First-principles data

* orthorhombic HfIrPt (No. 63): r2SCAN 450 nm reflectance 51 %, 550 nm reflectance 48 %, 633 nm reflectance 49 %, 650 nm reflectance 50 %
* orthorhombic Ba2Ga3Pd5 (No. 72): r2SCAN gallium 4p occupation number per atom 2.1, barycentre of the filled part of the Ga 4p band referenced to the Fermi energy -2.78 eV
* monoclinic Hf5P6 (No. 12): r2SCAN elastic constant C44 100 GPa, elastic constant C55 102 GPa, elastic constant C66 79.1 GPa, elastic constant C15 -32.2 GPa, elastic constant C25 28.3 GPa, elastic constant C35 -1.7 GPa
* tetragonal AgAsFLa (No. 129): r2SCAN shifted to the HSE06 gap index of refraction at 589 nm for light polarized perpendicular to the c-axis 4.93, refractive index n_c at 589 nm 4.18
* tetragonal B2Nb2Ta (111) (No. 127): r2SCAN work function φ 4.40 eV
* tetragonal Cr3Ir5 (No. 139), 193Ir Mössbauer spectroscopy: r2SCAN average Mössbauer isomer shift (IS) referenced to iridium metal 0.86 mm/s
* PtO2 (Pnma), no spin: r2SCAN E_form -0.60 eV per atom; vs observed: PtO2 (phase not stated): formation enthalpy -134 kJ/mol (298 K)
* tetragonal Ir2Ti3Zn (No. 123): r2SCAN Fermi-level density of states 0.88 per eV per atom
* cubic AlO2Rb (No. 227), free holes: HSE06 + spin-orbit coupling (S²σ/τ)_max at T = 300 K 37 ×10¹⁰ W/(m K² s), (S²σ/τ)_max at T = 600 K 58 ×10¹⁰ W/(m K² s), (S²σ/τ)_max at T = 900 K 69 ×10¹⁰ W/(m K² s)
* monoclinic Cd2Hg2Mg2STe5 (No. 5): PBEsol mean atomic volume 32.0 Å3/atom
* trigonal B12BaH12 (No. 159): r2SCAN single-axis rms displacement u_rms (Ba, 0 K) 0.043 angstrom, single-axis rms displacement u_rms (B, 0 K) 0.064 angstrom, single-axis rms displacement u_rms (H, 0 K) 0.136 angstrom
* rhombohedral Ca2O6SeZn (No. 146), constrained to the Ca2ZnWO6 lattice: MACE-MPA-0 (machine-learned potential) stiffness matrix element C11 65.03 GPa, stiffness matrix element C12 -19.83 GPa, stiffness matrix element C13 -143.8 GPa, stiffness matrix element C33 -202.7 GPa, stiffness matrix element C44 15.93 GPa
* orthorhombic B2InIr3 (No. 51): r2SCAN optical dielectric constant (real part, 633 nm) 4.9, imaginary part of the relative permittivity at 633 nm 13
* monoclinic Au2P2S6 (No. 12): r2SCAN+rVV10 layer thickness z_max − z_min from atomic coordinates 3.64 angstrom, bulk interlayer spacing 6.55 angstrom, shortest distance between atoms in adjacent layers 3.53 angstrom
* monoclinic Ca2PtSi2 (No. 12): r2SCAN elastic constant C11 116 GPa, elastic constant C12 45.7 GPa, elastic constant C13 41.6 GPa, elastic constant C22 156 GPa, elastic constant C23 47.5 GPa, elastic constant C33 141 GPa
* monoclinic Ir2O12Sm5 (No. 12): r2SCAN (remark: 4f levels left out) E_above_hull 0.0 meV per atom, theoretical density 8.24 g cm⁻³, total moment (4f moments not included) 0.00 μB per formula unit, formation energy per atom including spin-orbit coupling -2.824 eV per atom
* MgMnP4O12 (C2/c): r2SCAN+U mean atomic volume 12.3 Å3/atom
* Mg3ZnSe4 (P-43m): PBEsol mean atomic volume 25.2 Å3/atom
* TaV3Pd4 (Amm2): PET-OMAD-S (machine-learned potential) (remark: doubtful) total-energy difference E − E(ordered I4mm) -17.09 meV per atom
* monoclinic NaP2 (No. 12): r2SCAN single-axis rms displacement u_rms (Na, 298 K) 0.162 angstrom, single-axis rms displacement u_rms (P, 298 K) 0.114 angstrom
* orthorhombic InNSc2 (No. 63): r2SCAN+D3(BJ)-ATM density of states within about 0.2 eV of the Fermi energy 0.653 states/eV per atom
* orthorhombic InS(100) deposited on tetragonal Si3Ge(112) [diamond structure (110)]: r2SCAN+rVV10 with HSE06 band edges valence band offset of the film with respect to the substrate -1.54 eV, conduction band offset of the film with respect to the substrate -0.48 eV
* Ag3VTe4 (P-43m), interstitial H: r2SCAN, against HSE06's band edges donor ionization energy 1.26 eV, acceptor level position above E_v 1.01 eV, deepest defect transition level, from the nearer of the VBM and CBM 0.26 eV, defect formation energy of interstitial hydrogen in the +1 charge state for E_F at the top of the valence band 1.46 eV
* monoclinic MgO4Zn3 (No. 8), temperature: 300 K: r2SCAN median MFP of heat-carrying phonons 120 nm, thermal-conductivity-weighted median phonon group velocity 2.8 km/s, median lifetime of heat-carrying phonons 39 ps
* monoclinic Ag2BaS2SiTe2 (No. 5): SevenNet-l3i5 (machine-learned potential) mean atomic volume 28.2 Å3/atom
* triclinic CuLi2O8W2 (No. 2): r2SCAN magnetic moment 0.00 Bohr magnetons per atom
* orthorhombic CdHgTe2 (No. 31): r2SCAN+rVV10 lattice vibrational free energy at 50 K 14 meV per atom, lattice vibrational free energy at 100 K 3 meV per atom, lattice vibrational free energy at 200 K -33 meV per atom, lattice vibrational free energy at 298 K -82 meV per atom, lattice vibrational free energy at 600 K -274 meV per atom, lattice vibrational free energy at 1000 K -589 meV per atom
* Am2Pd3AuSi4 (P-4m2): r2SCAN mean atoms-in-molecules (AIM) charge on Am 1.37 e, mean atoms-in-molecules (AIM) charge on Pd -0.69 e, mean atoms-in-molecules (AIM) charge on Au -0.95 e, mean atoms-in-molecules (AIM) charge on Si 0.08 e
* monoclinic AsBePSi (No. 9), temperature: 300 K: r2SCAN upper cut-off frequency enclosing 50% of the integrated spectral thermal conductivity κ(ω) 80 cm⁻¹, upper cut-off frequency enclosing 90% of the integrated spectral thermal conductivity κ(ω) 146 cm⁻¹
* monoclinic As4Co2Hf3Pd2 (No. 6): r2SCAN mean atomic volume 16.8 Å3/atom
* tetragonal Cr2Pt9Sb (No. 123): r2SCAN E_form -0.28 eV per atom
* monoclinic Ag2MnO6P (No. 12): HSE06 largest magnitude of the magnetisation integrated over one Mn-centred atomic sphere 2.58 Bohr magnetons, largest magnitude of the magnetisation integrated over one O-centred atomic sphere 0.43 Bohr magnetons, largest magnitude of the magnetisation integrated over one Ag-centred atomic sphere 0.18 Bohr magnetons